According to r²SCAN+rVV10, orthorhombic Zr3AlN(001) grown on orthorhombic BaPdS2(010) (remark: this method failed a lab check: work of separation) has a separation work of 2.50 J/m2.
According to r2SCAN, B32 LiIn has a DOS at EF of 0.16 per eV per atom.
At the r²SCAN+rVV10 level, Cs2AgInCl6 double perovskite shows an E_form of -1.75 eV/atom.
At the TM level, U2BiSbTe2 [P-4m2] (1 + 1 superlattice) shows a calculated Eg of 0.00 eV.
According to r²SCAN+rVV10 with HSE06 band edges, tetragonal Sr4P2O(001) on top of tetragonal Rb2CaH4(001) has a barrier height for holes going from Sr4P2O to Rb2CaH4 of 1.93 eV and a barrier height for electrons going from Rb2CaH4 to Sr4P2O of -0.590 eV.
According to r²SCAN+rVV10, trigonal EuBr2·6H2O [P321] has an E_form of -1.27 eV/atom.
At the r²SCAN+rVV10 with HSE06 band edges level, a Va(Mg) center in orthorhombic BaCaMgSbP [Cmc21] (under the most favorable growth conditions for the defect) (remark: further charges may be stable) shows a formation energy (EF = Eg/2) of 1.75 eV.
According to r²SCAN+rVV10, monoclinic C14H20O3S [C2] has a number of electrons in occupied 3p states per S atom of 1.8 and a sulfur 3p band centre (filled states only, valence band top at zero) of -7.02 eV.
According to PBEsol, tetragonal HfZrB2 [P4/mmm] has a K0 of 176 GPa.
At the r2SCAN level, tetragonal Li2BaS2 [I4/mmm] shows a shortest Li–S bond length of 2.44 Å and a shortest Ba–S bond length of 3.34 Å.
At the PBEsol level, orthorhombic FrAuS [Cmcm] shows a frequency of the highest optical mode at Γ in the computed cell of 338.5 1/cm.
According to r²SCAN+SOC, hexagonal SrAuSb [P-6m2] has a calculated Eg of 0.00 eV.
According to r²SCAN with HSE06 band edges, a N(O) center in tetragonal Ag4SiO4 [P42/n] (remark: further charges may be stable) has a (0/1-) thermodynamic transition level above the valence band edge of 1.29 eV and a (0/1-) thermodynamic transition level below the conduction band edge of 0.56 eV.
According to PBEsol, cubic LaInF6 [Fm-3m] (+1% equibiaxial strain in (001)) (remark: without LO-TO splitting) has a highest optical phonon frequency at Γ of 563 1/cm.
At the r²SCAN+rVV10 level, RbNaIrCl6 [P312] shows an average net Bader charge per Rb atom of 0.89 e, an average net Bader charge per Na atom of 0.88 e, an average net Bader charge per Ir atom of 1.29 e and an average net Bader charge per Cl atom of -0.51 e.
At the PBEsol level, orthorhombic CuAgC4N6 [Amm2] (+1% equibiaxial strain in (001)) (remark: doubtful) shows a hole eff. mass (directional harmonic avg.) of 3.284 mₑ.
At the r2SCAN level, rhombohedral PdPtF6 [R-3] shows a m* of holes parallel to the (001) plane of 3.7 mₑ and a hole effective mass along [001] of 3.2 mₑ.
According to vdW-DF2, Hg3Zn2Se5 [Cm] (+2% uniaxial strain along [100]) has a V/N of 30.7 A^3/atom.
According to r2SCAN, Ag2HgSiS2Se2 [Fmm2] has an a-axis lattice constant of 8.021 Å, a unit-cell parameter b of 8.212 Å and a c-axis length of 11.72 Å.
According to r2SCAN, tetragonal Zn2SeS [P-4m2] (m/n superlattice, m = 4, n = 4) has a hole eff. mass (directional harmonic avg.) of 0.432 mₑ.
At the r2SCAN level, orthorhombic RbPO3 [Cmcm] shows an effective hole mass parallel to a of 2.5 mₑ, a hole effective mass along b of 5.0 mₑ and a hole effective mass along [001] of 14 mₑ.
According to LDA, monoclinic Co3NCl2I [Pm] has a DOS near EF (about ±0.2 eV) of 0.959 states/eV per atom, a spin polarization around the Fermi energy of -45.53 % and a maximum local spin moment of 1.480 μ_B.
At the r2SCAN level, monoclinic VP4 [C2/c] shows a crystallographic density Dx of 3.56 g cm⁻³.
At the MACE-MPA-0 (machine-learned potential) level, Zn2Sn2Se3Te [Cm] shows a Hill shear modulus of 8.62 GPa, a Young's modulus E in the Hill approximation of 21.64 GPa, a frequency of the highest optical mode at Γ in the computed cell of 215.4 1/cm, a Poisson's ratio (Hill) of 0.255, a vL (polycrystal) of 2.286 km s⁻¹ and a transverse acoustic velocity vT in polycrystalline form of 1.311 km s⁻¹.
At the r²SCAN+U level, GdMn2O5 [Pbam] shows a single-crystal elastic constant C44 of 96.9 GPa, a single-crystal elastic constant C55 of 80.6 GPa and a single-crystal elastic constant C66 of 78.2 GPa.
At the r²SCAN with HSE06 band edges level, a W(Nb) center in rhombohedral Ba6SnNb4O18 [R-3m] (Wyckoff 6c, x = 0, y = 0, z = 0.45) (remark: further charges may be stable) shows a PL FWHM (300 K, hole capture, initial charge 0) of 0.62 eV.
At the r2SCAN level, Sr4Sn5Si2 [P2/m] shows an ε2 at 0.5 eV excluding the intraband (Drude) term of 43, an ε2 at 0.75 eV excluding the intraband (Drude) term of 38, an ε2 at 1 eV excluding the intraband (Drude) term of 28, an ε2 at 1.25 eV excluding the intraband (Drude) term of 25, an ε2 at 1.5 eV excluding the intraband (Drude) term of 21 and an ε2 at 2 eV excluding the intraband (Drude) term of 16.
According to r2SCAN, tetragonal Ba2TiS2Se2 [I4/mmm] (at the lattice parameters of Ba2HfS2Se2) has an average nearest-neighbor distance ⟨dNN⟩ of 2.763 Å and an average distance from the Ti site to its 6 nearest neighbors of 2.523 Å.
According to r2SCAN, monoclinic CoGaB [P2/c] (remark: the magnetic order is undecided) has a total magnetic moment per atom of 0.00 μB/atom.
According to r²SCAN+rVV10, monoclinic CH2ClF (012) [P21] has a γ_surf of 0.17 J/m2.
At the r²SCAN with HSE06 band edges level, Pd vacancy in BaPd(SO4)2 [C2/m] (remark: further charges may be stable) shows an E_ZPL (electron capture, initial charge -1) of 0.62 eV, a relaxation energy E_rel (electron capture, initial charge -1) of 0.61 eV, an average phonon energy for electron capture in charge state -1 of 98 meV and a classical barrier for nonradiative electron capture in the -1 charge state of 0.00 eV.
At the r²SCAN+U level, Tl2MnPuCl8 [P-1] shows an avg. Bader vol. (Tl) of 32.3 Å^3, an avg. Bader vol. (Mn) of 11.7 Å^3, an avg. Bader vol. (Pu) of 18.2 Å^3 and an avg. Bader vol. (Cl) of 31.9 Å^3.